DFT results

r2SCAN+rVV10 predicts that BaZnOTe [#186] has a single-axis rms displacement u_rms (Ba, 0 K) of 0.039 Å, a single-axis rms displacement u_rms (Zn, 0 K) of 0.048 Å, a single-axis rms displacement u_rms (O, 0 K) of 0.062 Å and a single-axis rms displacement u_rms (Te, 0 K) of 0.039 Å.
r2SCAN+U predicts that CaNi4O8 [R-3m] has a single-axis rms displacement u_rms (Ca, 0 K) of 0.050 Å, a single-axis rms displacement u_rms (Ni, 0 K) of 0.035 Å and a single-axis rms displacement u_rms (O, 0 K) of 0.050 Å.
DFT (r2SCAN) predicts that Mg6HfS8 [#225] has a single-axis rms displacement u_rms (Mg, 0 K) of 0.060 Å, a single-axis rms displacement u_rms (Hf, 0 K) of 0.035 Å and a single-axis rms displacement u_rms (S, 0 K) of 0.050 Å.
DFT (r2SCAN) predicts that L12 TiIr3 has a single-axis rms displacement u_rms (Ti, 0 K) of 0.040 Å and a single-axis rms displacement u_rms (Ir, 0 K) of 0.026 Å.
DFT (r2SCAN) predicts that Sm2ReO5 [#85] has a single-axis rms displacement u_rms (Sm, 0 K) of 0.031 Å, a single-axis rms displacement u_rms (Re, 0 K) of 0.026 Å and a single-axis rms displacement u_rms (O, 0 K) of 0.055 Å.
DFT (r2SCAN) predicts that ErCoC2 [#38] has a single-axis rms displacement u_rms (Er, 0 K) of 0.030 Å, a single-axis rms displacement u_rms (Co, 0 K) of 0.037 Å and a single-axis rms displacement u_rms (C, 0 K) of 0.053 Å.
DFT (r2SCAN) predicts that DyMoB4 [#55] has a single-axis rms displacement u_rms (Dy, 0 K) of 0.028 Å, a single-axis rms displacement u_rms (Mo, 0 K) of 0.028 Å and a single-axis rms displacement u_rms (B, 0 K) of 0.053 Å.
DFT (r2SCAN) predicts that LiBr·H2O [#63] has a single-axis rms displacement u_rms (Li, 0 K) of 0.110 Å, a single-axis rms displacement u_rms (O, 0 K) of 0.074 Å, a single-axis rms displacement u_rms (H, 0 K) of 0.152 Å and a single-axis rms displacement u_rms (Br, 0 K) of 0.053 Å.
DFT (r2SCAN) predicts that InGa2CrS6 [#15] has a single-axis rms displacement u_rms (In, 0 K) of 0.041 Å, a single-axis rms displacement u_rms (Ga, 0 K) of 0.043 Å, a single-axis rms displacement u_rms (Cr, 0 K) of 0.042 Å and a single-axis rms displacement u_rms (S, 0 K) of 0.053 Å.
DFT (r2SCAN) predicts that YFe3 [P63/mmc] has a single-axis rms displacement u_rms (Y, 0 K) of 0.038 Å and a single-axis rms displacement u_rms (Fe, 0 K) of 0.044 Å.
r2SCAN+rVV10 gives SnGeS3 [#14] a single-axis rms displacement u_rms (Sn, 0 K) of 0.048 Å, a single-axis rms displacement u_rms (Ge, 0 K) of 0.043 Å and a single-axis rms displacement u_rms (S, 0 K) of 0.057 Å.
r2SCAN+rVV10 predicts that Sr2MnAs2 [#72] has a single-axis rms displacement u_rms (Sr, 0 K) of 0.045 Å, a single-axis rms displacement u_rms (Mn, 0 K) of 0.046 Å and a single-axis rms displacement u_rms (As, 0 K) of 0.044 Å.